## Ba2P in Pnma, no. 62
r²SCAN results
calculated band gap: 0.00 eV

## K2GeSi3O9 in P63/m, no. 176
HSE06 results
calculated band gap: 6.29 eV

## Bi2Sr2Ca in P-3m1, no. 164
HSE06@PBE results
calculated band gap: 0.65 eV

## SrTiB2O6 in P63/m, no. 176
r²SCAN results
calculated band gap: 3.49 eV

## ordered Sc0.5In0.5N in R-3m, no. 166, +2.4% biaxial strain in the (10-10) plane
PW91 results
calculated band gap: 1.68 eV

## CrLiTeSe in R3m, no. 160
r2SCAN+rVV10 results
calculated band gap: 0.61 eV

## rocksalt tin telluride in Fm-3m, no. 225, at 3 GPa
r2SCAN+SOC results
calculated band gap: 0.19 eV
experiment: SnTe (NaCl type, Fm-3m) at ambient pressure: band gap = 0.3 eV

## titanium diboride in P6/mmm, no. 191, on the lattice of VB2
PBE results
calculated band gap: 0.00 eV
experiment: unstrained TiB2 (P6/mmm): band gap = 0 eV (a metal, no gap)